## C4H22Cl3O10Pr (#2)
r2SCAN+rVV10 results
Pugh's ratio B/G: 2.52
longitudinal wave velocity: 4.47 km/s
shear wave velocity: 2.28 km/s
mean sound velocity vm: 2.55 km/s
Debye characteristic temperature: 361 K
minimum lattice thermal conductivity: 1.1 W/m·K

## Sr3CaMn2O8 (P4mm)
r2SCAN+U results
Pugh's ratio B/G: 1.63
longitudinal wave velocity: 7.09 km/s
shear wave velocity: 4.12 km/s
mean sound velocity vm: 4.57 km/s
Debye characteristic temperature: 587 K
minimum lattice thermal conductivity: 1.6 W/m·K

## Ag5Hg4P8Cl5 (#12)
DFT-r2SCAN results
Pugh's ratio B/G: 2.77
longitudinal wave velocity: 3.80 km/s
shear wave velocity: 1.88 km/s
mean sound velocity vm: 2.11 km/s
Debye characteristic temperature: 223 K
minimum lattice thermal conductivity: 0.53 W/m·K

## MoC4O4F6 (#2)
r2SCAN+U+rVV10 results
Pugh's ratio B/G: 2.17
longitudinal wave velocity: 2.90 km/s
shear wave velocity: 1.55 km/s
mean sound velocity vm: 1.73 km/s
Debye characteristic temperature: 222 K
minimum lattice thermal conductivity: 0.62 W/m·K

## Ca2PdAuAl4 (#38)
DFT-r2SCAN results
remark: metallic, and in good metals electrons carry most of the heat
Pugh's ratio B/G: 1.51
longitudinal wave velocity: 4.84 km/s
shear wave velocity: 2.87 km/s
mean sound velocity vm: 3.17 km/s
Debye characteristic temperature: 347 K
minimum lattice thermal conductivity: 0.80 W/m·K

## Y4PtGa3 (Imm2)
DFT-r2SCAN results
remark: metallic, and in good metals electrons carry most of the heat
Pugh's ratio B/G: 1.94
longitudinal wave velocity: 4.46 km/s
shear wave velocity: 2.47 km/s
mean sound velocity vm: 2.75 km/s
Debye characteristic temperature: 286 K
minimum lattice thermal conductivity: 0.64 W/m·K

## BaCa2Si6 (#71)
DFT-r2SCAN results
remark: metallic, and in good metals electrons carry most of the heat
Pugh's ratio B/G: 1.76
longitudinal wave velocity: 5.75 km/s
shear wave velocity: 3.26 km/s
mean sound velocity vm: 3.63 km/s
Debye characteristic temperature: 378 K
minimum lattice thermal conductivity: 0.83 W/m·K

## AlSi2Te6 (#15)
r2SCAN+rVV10 results
remark: metallic, and in good metals electrons carry most of the heat
Pugh's ratio B/G: 1.82
longitudinal wave velocity: 2.45 km/s
shear wave velocity: 1.38 km/s
mean sound velocity vm: 1.54 km/s
Debye characteristic temperature: 143 K
minimum lattice thermal conductivity: 0.28 W/m·K

## MgZrAgZn (#216)
DFT-r2SCAN results
remark: metallic, and in good metals electrons carry most of the heat
Pugh's ratio B/G: 2.28
longitudinal wave velocity: 4.81 km/s
shear wave velocity: 2.53 km/s
mean sound velocity vm: 2.83 km/s
Debye characteristic temperature: 320 K
minimum lattice thermal conductivity: 0.79 W/m·K

## CaZnOS (Cmc21)
DFT-r2SCAN results
Pugh's ratio B/G: 2.02
longitudinal wave velocity: 5.96 km/s
shear wave velocity: 3.26 km/s
mean sound velocity vm: 3.63 km/s
Debye characteristic temperature: 416 K
minimum lattice thermal conductivity: 1.0 W/m·K

## rocksalt lithium bromide (#225)
DFT-r2SCAN results
Pugh's ratio B/G: 1.51
longitudinal wave velocity: 3.87 km/s
shear wave velocity: 2.30 km/s
mean sound velocity vm: 2.55 km/s
Debye characteristic temperature: 277 K
minimum lattice thermal conductivity: 0.63 W/m·K
lab value: longitudinal speed of sound 3.624 km/s (rock salt, 295 K, Hill average of single-crystal elastic constants, ultrasonic pulse), transverse speed of sound 2.059 km/s (rock salt, 300 K, Hill average of single-crystal elastic constants, ultrasonic pulse), Debye temperature 245 K

## Y4Rh2Pt (R-3m)
DFT-r2SCAN results
remark: metallic, and in good metals electrons carry most of the heat
Pugh's ratio B/G: 2.51
longitudinal wave velocity: 4.25 km/s
shear wave velocity: 2.17 km/s
mean sound velocity vm: 2.43 km/s
Debye characteristic temperature: 255 K
minimum lattice thermal conductivity: 0.59 W/m·K

## Er3GaS6 (Cmc21)
DFT-r2SCAN results
Pugh's ratio B/G: 2.09
longitudinal wave velocity: 4.58 km/s
shear wave velocity: 2.48 km/s
mean sound velocity vm: 2.76 km/s
Debye characteristic temperature: 293 K
minimum lattice thermal conductivity: 0.67 W/m·K

## YBiSn2O7 (Imma)
DFT-r2SCAN results
Pugh's ratio B/G: 1.99
longitudinal wave velocity: 6.38 km/s
shear wave velocity: 3.50 km/s
mean sound velocity vm: 3.90 km/s
Debye characteristic temperature: 491 K
minimum lattice thermal conductivity: 1.3 W/m·K

## K2CaV2O7 (#2)
DFT-r2SCAN results
Pugh's ratio B/G: 1.51
longitudinal wave velocity: 4.75 km/s
shear wave velocity: 2.82 km/s
mean sound velocity vm: 3.12 km/s
Debye characteristic temperature: 368 K
minimum lattice thermal conductivity: 0.91 W/m·K

## Ag2F5 (C2/m)
DFT-r2SCAN results
Pugh's ratio B/G: 2.62
longitudinal wave velocity: 3.01 km/s
shear wave velocity: 1.51 km/s
mean sound velocity vm: 1.70 km/s
Debye characteristic temperature: 209 K
minimum lattice thermal conductivity: 0.57 W/m·K

## Ti5SbP2 (I4/mcm)
DFT-r2SCAN results
remark: metallic, and in good metals electrons carry most of the heat
Pugh's ratio B/G: 1.47
longitudinal wave velocity: 7.04 km/s
shear wave velocity: 4.21 km/s
mean sound velocity vm: 4.66 km/s
Debye characteristic temperature: 553 K
minimum lattice thermal conductivity: 1.4 W/m·K

## ScTi3Co4 (P4/mmm)
DFT-r2SCAN results
remark: metallic, and in good metals electrons carry most of the heat
Pugh's ratio B/G: 1.72
longitudinal wave velocity: 6.37 km/s
shear wave velocity: 3.65 km/s
mean sound velocity vm: 4.05 km/s
Debye characteristic temperature: 502 K
minimum lattice thermal conductivity: 1.3 W/m·K

## Ca12Zn6In (Im-3)
DFT-r2SCAN results
remark: metallic, and in good metals electrons carry most of the heat
Pugh's ratio B/G: 1.73
longitudinal wave velocity: 4.12 km/s
shear wave velocity: 2.35 km/s
mean sound velocity vm: 2.62 km/s
Debye characteristic temperature: 250 K
minimum lattice thermal conductivity: 0.51 W/m·K

## Cu2GeS3 (copper germanium sulfide) (#36)
DFT-r2SCAN results
Pugh's ratio B/G: 2.20
longitudinal wave velocity: 5.41 km/s
shear wave velocity: 2.88 km/s
mean sound velocity vm: 3.22 km/s
Debye characteristic temperature: 363 K
minimum lattice thermal conductivity: 0.89 W/m·K
lab value: Cu2GeS3 (Cc): Debye temperature 254 K (300 K); Cu2GeS3 (high-temperature cubic, F-43m): longitudinal speed of sound 5.66 km/s (polycrystal, ultrasonic)

## La3Al5S12 (#230)
DFT-r2SCAN results
Pugh's ratio B/G: 2.10
longitudinal wave velocity: 6.06 km/s
shear wave velocity: 3.27 km/s
mean sound velocity vm: 3.65 km/s
Debye characteristic temperature: 389 K
minimum lattice thermal conductivity: 0.90 W/m·K

## spinel cobalt ferrite (#227)
r2SCAN+U results
Pugh's ratio B/G: 2.56
longitudinal wave velocity: 7.34 km/s
shear wave velocity: 3.72 km/s
mean sound velocity vm: 4.17 km/s
Debye characteristic temperature: 562 K
minimum lattice thermal conductivity: 1.7 W/m·K

## Mn3Co4Si (#139)
DFT-r2SCAN results
remark: metallic, and in good metals electrons carry most of the heat
Pugh's ratio B/G: 1.73
longitudinal wave velocity: 6.99 km/s
shear wave velocity: 3.99 km/s
mean sound velocity vm: 4.44 km/s
Debye characteristic temperature: 591 K
minimum lattice thermal conductivity: 1.7 W/m·K

## Rb5Li6B11O22 (#5)
DFT-r2SCAN results
Pugh's ratio B/G: 2.07
longitudinal wave velocity: 5.33 km/s
shear wave velocity: 2.89 km/s
mean sound velocity vm: 3.22 km/s
Debye characteristic temperature: 415 K
minimum lattice thermal conductivity: 1.2 W/m·K

## Mn6GeSi (Amm2)
DFT-r2SCAN results
remark: metallic, and in good metals electrons carry most of the heat
Pugh's ratio B/G: 1.40
longitudinal wave velocity: 5.28 km/s
shear wave velocity: 3.20 km/s
mean sound velocity vm: 3.53 km/s
Debye characteristic temperature: 446 K
minimum lattice thermal conductivity: 1.2 W/m·K

## Pd6P (#14)
DFT-r2SCAN results
remark: metallic, and in good metals electrons carry most of the heat
Pugh's ratio B/G: 5.37
longitudinal wave velocity: 4.41 km/s
shear wave velocity: 1.70 km/s
mean sound velocity vm: 1.93 km/s
Debye characteristic temperature: 233 K
minimum lattice thermal conductivity: 0.71 W/m·K

## Ni2CoSe4 (#12)
DFT-r2SCAN results
remark: metallic, and in good metals electrons carry most of the heat
Pugh's ratio B/G: 2.08
longitudinal wave velocity: 4.45 km/s
shear wave velocity: 2.41 km/s
mean sound velocity vm: 2.69 km/s
Debye characteristic temperature: 313 K
minimum lattice thermal conductivity: 0.79 W/m·K

## Co7Ni (#225)
DFT-r2SCAN results
remark: metallic, and in good metals electrons carry most of the heat
Pugh's ratio B/G: 2.30
longitudinal wave velocity: 6.05 km/s
shear wave velocity: 3.18 km/s
mean sound velocity vm: 3.55 km/s
Debye characteristic temperature: 479 K
minimum lattice thermal conductivity: 1.4 W/m·K

## TbCrB4 (#55)
DFT-r2SCAN results
remark: metallic, and in good metals electrons carry most of the heat
Pugh's ratio B/G: 0.97
longitudinal wave velocity: 8.28 km/s
shear wave velocity: 5.45 km/s
mean sound velocity vm: 5.97 km/s
Debye characteristic temperature: 828 K
minimum lattice thermal conductivity: 2.3 W/m·K

## W3GaAl3Ge2 (#5)
DFT-r2SCAN results
remark: metallic, and in good metals electrons carry most of the heat
Pugh's ratio B/G: 1.62
longitudinal wave velocity: 5.69 km/s
shear wave velocity: 3.31 km/s
mean sound velocity vm: 3.67 km/s
Debye characteristic temperature: 444 K
minimum lattice thermal conductivity: 1.1 W/m·K

## Zr3Mn4Ge4 (#71)
DFT-r2SCAN results
remark: metallic, and in good metals electrons carry most of the heat
Pugh's ratio B/G: 1.45
longitudinal wave velocity: 5.46 km/s
shear wave velocity: 3.27 km/s
mean sound velocity vm: 3.62 km/s
Debye characteristic temperature: 422 K
minimum lattice thermal conductivity: 1.0 W/m·K

## AgHgPS4 (#7)
DFT-r2SCAN results
Pugh's ratio B/G: 2.13
longitudinal wave velocity: 3.37 km/s
shear wave velocity: 1.81 km/s
mean sound velocity vm: 2.02 km/s
Debye characteristic temperature: 214 K
minimum lattice thermal conductivity: 0.49 W/m·K